Calculated properties

crystal  space group  case  theory  remark  result
RbSr2Nb3O10  P4/mmm  electrons  r2SCAN + SOC  -  max. power factor/τ (Seebeck magnitude ≥ 100 μV/K, T = 900 K) 11 ×10¹⁰ W/(m K² s)
gamma-O$_7$Si$_2$Y$_2$  P2$_1$/c, no. 14  positive charge carriers (holes)  HSE06 + SOC  -  peak τ-scaled power factor σS²/τ at room temperature 11 ×10¹⁰ W/(m K² s); peak τ-scaled power factor σS²/τ at 600 K 18 ×10¹⁰ W/(m K² s); peak τ-scaled power factor σS²/τ at 900 K 20 ×10¹⁰ W/(m K² s)
cubic double perovskite Ba$_2$NbO$_6$Y  -  positive charge carriers (holes)  r2SCAN + SOC  -  peak τ-scaled power factor σS²/τ at room temperature 35 ×10¹⁰ W/(m K² s); peak τ-scaled power factor σS²/τ at 600 K 61 ×10¹⁰ W/(m K² s); peak τ-scaled power factor σS²/τ at 900 K 74 ×10¹⁰ W/(m K² s)
AgAlS$_2$  R$\bar{3}$m, no. 166  negative charge carriers (e⁻)  r2SCAN + SOC  -  peak τ-scaled power factor σS²/τ at room temperature 14 ×10¹⁰ W/(m K² s); peak τ-scaled power factor σS²/τ at 600 K 39 ×10¹⁰ W/(m K² s); peak τ-scaled power factor σS²/τ at 900 K 70 ×10¹⁰ W/(m K² s)
MgNb$_4$O$_{10}$  P1, no. 1  positive charge carriers (holes)  HSE06 + SOC  -  peak τ-scaled power factor σS²/τ at room temperature 15 ×10¹⁰ W/(m K² s); peak τ-scaled power factor σS²/τ at 600 K 21 ×10¹⁰ W/(m K² s); peak τ-scaled power factor σS²/τ at 900 K 20 ×10¹⁰ W/(m K² s)
NbRhSn  F-43m  electrons  r2SCAN + SOC  The undoped crystal's own electrons and holes change the coefficient by 10 μV/K or more up to 10¹⁸ per cm³ at 900 K, and the second set's often at heavier doping and lower temperature too. Those values hang on the gap, and on giving electrons and holes the same relaxation time. HSE06 gives these bands a gap of 1.28 eV  peak τ-scaled power factor σS²/τ at room temperature 8.0 ×10¹⁰ W/(m K² s); peak τ-scaled power factor σS²/τ at 600 K 22 ×10¹⁰ W/(m K² s); peak τ-scaled power factor σS²/τ at 900 K 39 ×10¹⁰ W/(m K² s)
As$_2$K$_2$Ni  Cmcm, no. 63  negative charge carriers (e⁻)  HSE06 + SOC  -  max. power factor/τ (Seebeck magnitude ≥ 100 μV/K, T = 300 K) 14 ×10¹⁰ W/(m K² s); max. power factor/τ (Seebeck magnitude ≥ 100 μV/K, T = 600 K) 37 ×10¹⁰ W/(m K² s)
Zn2TeSe  I-42d  electrons  HSE06 + SOC  -  max. power factor/τ (Seebeck magnitude ≥ 100 μV/K, T = 900 K) 7.1 ×10¹⁰ W/(m K² s)
Bi$_3$S$_6$Sc  P2$_1$/m, no. 11  negative charge carriers (e⁻)  r2SCAN + SOC  The undoped crystal's own electrons and holes change the coefficient by 10 μV/K or more up to 10¹⁹ per cm³ at 900 K, and the second set's often at heavier doping and lower temperature too. Those values hang on the gap, and on giving electrons and holes the same relaxation time. r2SCAN usually makes a gap too narrow. HSE06 gives these bands a gap of 1.07 eV  peak τ-scaled power factor σS²/τ at room temperature 4.8 ×10¹⁰ W/(m K² s); peak τ-scaled power factor σS²/τ at 600 K 9.5 ×10¹⁰ W/(m K² s); peak τ-scaled power factor σS²/τ at 900 K 12 ×10¹⁰ W/(m K² s)
monoclinic Bi$_4$O$_{12}$Ti$_3$  -  positive charge carriers (holes)  HSE06 + SOC  -  peak τ-scaled power factor σS²/τ at room temperature 8.1 ×10¹⁰ W/(m K² s); peak τ-scaled power factor σS²/τ at 600 K 10 ×10¹⁰ W/(m K² s); peak τ-scaled power factor σS²/τ at 900 K 12 ×10¹⁰ W/(m K² s)
antiperovskite AlCHo$_3$  -  positive charge carriers (holes)  r2SCAN + SOC  The undoped crystal's own electrons and holes change the coefficient by 10 μV/K or more up to 10²⁰ per cm³ at 300 K, up to 10²¹ at 600 K and up to 10²¹ at 900 K, and the second set's often at heavier doping and lower temperature too. Those values, of which some even have their sign reversed, hang on the overlap, and on giving electrons and holes the same relaxation time. r2SCAN can close a real gap. In the DFT code and without spin-orbit coupling, HSE06 gives these bands no gap  peak τ-scaled power factor σS²/τ at room temperature 8.0 ×10¹⁰ W/(m K² s); peak τ-scaled power factor σS²/τ at 600 K 21 ×10¹⁰ W/(m K² s); peak τ-scaled power factor σS²/τ at 900 K 21 ×10¹⁰ W/(m K² s)
ordered ZnSnSb$_{1.5}$P$_{0.5}$  C2, no. 5  negative charge carriers (e⁻)  HSE06 + SOC  -  max. power factor/τ (Seebeck magnitude ≥ 100 μV/K, T = 300 K) 4.4 ×10¹⁰ W/(m K² s); max. power factor/τ (Seebeck magnitude ≥ 100 μV/K, T = 600 K) 23 ×10¹⁰ W/(m K² s); max. power factor/τ (Seebeck magnitude ≥ 100 μV/K, T = 900 K) 63 ×10¹⁰ W/(m K² s)
wurtzite BeTe  -  negative charge carriers (e⁻)  r2SCAN + SOC  -  peak τ-scaled power factor σS²/τ at room temperature 44 ×10¹⁰ W/(m K² s); peak τ-scaled power factor σS²/τ at 600 K 120 ×10¹⁰ W/(m K² s); peak τ-scaled power factor σS²/τ at 900 K 190 ×10¹⁰ W/(m K² s)
IrO$_9$P$_3$  P$\bar{1}$, no. 2  negative charge carriers (e⁻)  r2SCAN + SOC  -  peak τ-scaled power factor σS²/τ at room temperature 6.3 ×10¹⁰ W/(m K² s)
AlGa$_2$Sb$_3$  I$\bar{4}$m2, no. 119  positive charge carriers (holes)  r2SCAN + SOC  The undoped crystal's own electrons and holes change the coefficient by 10 μV/K or more up to 10¹⁹ per cm³ at 900 K, and the second set's often at heavier doping and lower temperature too. Those values hang on the gap, and on giving electrons and holes the same relaxation time. r2SCAN usually makes a gap too narrow. HSE06 gives these bands a gap of 0.96 eV  max. power factor/τ (Seebeck magnitude ≥ 100 μV/K, T = 600 K) 15 ×10¹⁰ W/(m K² s); max. power factor/τ (Seebeck magnitude ≥ 100 μV/K, T = 900 K) 34 ×10¹⁰ W/(m K² s)
Ca$_3$GaN$_3$  P6$_3$/m, no. 176  positive charge carriers (holes)  r2SCAN + SOC  The undoped crystal's own electrons and holes change the coefficient by 10 μV/K or more up to 10¹⁸ per cm³ at 900 K, and the second set's often at heavier doping and lower temperature too. Those values hang on the gap, and on giving electrons and holes the same relaxation time. r2SCAN usually makes a gap too narrow. HSE06 gives these bands a gap of 1.86 eV  peak τ-scaled power factor σS²/τ at room temperature 17 ×10¹⁰ W/(m K² s); peak τ-scaled power factor σS²/τ at 600 K 30 ×10¹⁰ W/(m K² s); peak τ-scaled power factor σS²/τ at 900 K 38 ×10¹⁰ W/(m K² s)